Simulation summary

Crystal  Space group  Method  Lowest optical phonon at Γ (negative if imaginary) by r2SCAN [cm⁻¹]  Highest phonon at Γ without the LO shift by r2SCAN [cm⁻¹]  Lowest phonon among the waves that double the cell (negative if imaginary) by r2SCAN [cm⁻¹]  Most imaginary phonon (negative, or 0 if there is none) by r2SCAN [cm⁻¹]  Top of the phonon spectrum by r2SCAN [cm⁻¹]  Mean phonon frequency by r2SCAN [cm⁻¹]
Sc4TiO8  Amm2  r2SCAN, harmonic  60  721  21  0  820  382